Calculated properties

F5 Mn4 O3 in Imm2 by r²SCAN+U => shear modulus 43.2 GPa, Young's modulus 116 GPa, Poisson's ratio 0.34, D_calc 4.35 g/cc, inverse volume compressibility 118 GPa, universal elastic anisotropy index 3.0
ZrFe5Ge in P63/mmc by r2SCAN => maximum magnetic moment on an individual atom 2.76 μ_B, net magnetization 0.00 T, unsigned degree of spin polarisation at E_F 0.00 %, E(lowest non-FM order) − E(FM) -9 meV per magnetic atom
Cu7 La1 O12 in Im-3 by r²SCAN+U => volume per atom 9.7 Å^3/atom
chalcopyrite LiAlTe2 by HSEsol => volume per atom 29.2 Å^3/atom
CdNpI6 in P-31m by r²SCAN+rVV10 => calculated smallest direct band-gap energy E_g,dir 1.21 eV, calculated fundamental gap including spin–orbit effects 1.12 eV
Co1 La1 Ru1 Si2 in I-4m2 by r2SCAN => volume per atom 17.0 Å^3/atom
Pd2 Ta1 Ti1 in P4/mmm by r2SCAN => 11 component of the elastic stiffness tensor in Voigt notation 340 GPa, 12 component of the elastic stiffness tensor in Voigt notation 94.6 GPa, 13 component of the elastic stiffness tensor in Voigt notation 140 GPa, 33 component of the elastic stiffness tensor in Voigt notation 308 GPa, 44 component of the elastic stiffness tensor in Voigt notation 98.9 GPa, 66 component of the elastic stiffness tensor in Voigt notation 23.6 GPa
CrMn in Pm-3m by r2SCAN => magnetic moment 0.35 μB per atom
NaIrIO6 in P312 by r2SCAN => Ir 5d PDOS per atom integrated over occupied states 6.6, DOS-weighted average of E − E_VBM over occupied Ir 5d states -3.54 eV, I 5p PDOS per atom integrated over occupied states 1.6, DOS-weighted average of E − E_VBM over occupied I 5p states -7.61 eV, O 2p PDOS per atom integrated over occupied states 4.8, DOS-weighted average of E − E_VBM over occupied O 2p states -4.08 eV
Mg5 Zn1 in Cm by r2SCAN => formation energy 0.00 eV/atom
Cl6 Cs1 H1 Os1 in P-1 by r²SCAN+rVV10 => ΔE_hull 38 meV atom⁻¹, cohesive energy per atom 3.25 eV/atom, D_calc 4.02 g/cc, spin-orbit-corrected formation energy per atom -1.078 eV/atom
As1 B1 O3 in P2_1/c by r²SCAN+rVV10 => ΔE_hull 44 meV atom⁻¹, cohesive energy per atom 5.48 eV/atom, D_calc 3.56 g/cc
B2 Co3 La1 in P6/mmm by r2SCAN => formation energy -0.27 eV/atom
Ba0.5Sr0.5Sn0.25Ti0.75O3/Ca0.5Pb0.5SnO3, strained to Ba0.5Sr0.5Sn0.25Ti0.75O3 (001) by a dielectric-dependent hybrid + spin-orbit coupling (remark: this method failed a lab check: barrier for electrons) => conduction band offset of the second layer with respect to the first layer 0.567 eV
BaNb5O8 in P4/m, +1.5% biaxial strain in the (001) plane by PBEsol => volume per atom 13.0 Å^3/atom
Nb1 O12 Ti5 in C2/m by r2SCAN => magnetic moment 0.05 μB per atom